r2SCAN+rVV10 gives C16H28N2O4 (P-1, triclinic) a C44 of 7.8 GPa, a C55 of 6.1 GPa, a C66 of 8.5 GPa, a C14 of -2.2 GPa, a C15 of -1.5 GPa and a C16 of -0.9 GPa.

r2SCAN+rVV10 gives SrAgBiS3 (P21/m, monoclinic) an E_f of -1.0 eV/atom.